formula; method; remark; result
amorphous Al51Hf26Y23 oxide; r2SCAN with HSE06's shift; a learned potential made the glass; "calculated E_g (Tauc) 5.752 eV; refractive index at 633 nm 1.872"
amorphous SiBAlYON (17.9 at.% Si, 12.9 at.% B, 8.3 at.% Al, 2.5 at.% Y, 32.1 at.% O and 26.2 at.% N); r2SCAN with HSE06's shift; a learned potential made the glass; "calculated E_g (Tauc) 5.047 eV; refractive index at 633 nm 1.769"
amorphous aluminum hafnium barium silicon oxide (Hf/(Al+Hf+Ba+Si) = 0.26, Ba/(Al+Hf+Ba+Si) = 0.16, Si/(Al+Hf+Ba+Si) = 0.1); r2SCAN with HSE06's shift; a learned potential made the glass; "calculated E_g (Tauc) 5.818 eV; refractive index at 633 nm 1.795"
amorphous Te-Si-Ag (26 at.% Si and 24 at.% Ag, balance Te); r2SCAN with HSE06's shift; "a learned potential made the glass; this method failed a lab check: Tauc gap, between like materials"; calculated E_g (Tauc) 0.536 eV
amorphous Ge-S-Te (31 at.% S and 19 at.% Te, balance Ge); r2SCAN with HSE06's shift; "a learned potential made the glass; this method failed a lab check: Tauc gap, between like materials"; calculated E_g (Tauc) 0.462 eV
amorphous aluminum germanium silicon oxide (Ge/(Al+Ge+Si) = 0.2, Si/(Al+Ge+Si) = 0.17); r2SCAN with HSE06's shift; a learned potential made the glass; "calculated E_g (Tauc) 5.052 eV; refractive index at 633 nm 1.671"
amorphous Ge26In19Se55; r2SCAN with HSE06's shift; "a learned potential made the glass; this method failed a lab check: Tauc gap, between like materials"; calculated E_g (Tauc) 0.985 eV
amorphous As28Te65Se7; r2SCAN with HSE06's shift; "a learned potential made the glass; this method failed a lab check: Tauc gap, between like materials"; calculated E_g (Tauc) 0.694 eV